AlZnV4C2 [P-6m2] / PBEsol / cell volume: 93.42 Å³ / number of atoms in the cell: 8
YZn2Ga2 [I4/mmm] / HSE06 / cell volume V (Z = 2): 183.1 Å³
NbWSe2Te2 [P3m1] / r2SCAN+rVV10 / cell volume (12 atoms): 288.7 Å³ / volume per atom: 24.06 Å³
Bi2OTe2 [Cmc21] / mBEEF / cell volume V (Z = 4): 603.7 Å³
spinel ZnIn2O4 [Fd-3m] / PET-OMAD-S (machine-learned potential) / cell volume V: 711.9 Å³ / number of atoms in the cell: 56
ScLuCl4 [P-3m1] / r2SCAN+rVV10 / unit cell volume (Z = 2): 277.4 Å³ / volume per atom: 23.12 Å³
WRb2O4 [C2/m] / r2SCAN / unit cell volume (28 atoms): 572.3 Å³
PdF4 [R-3] / r2SCAN / unit cell volume (hexagonal axes): 581.9 Å³ / number of atoms in the cell: 45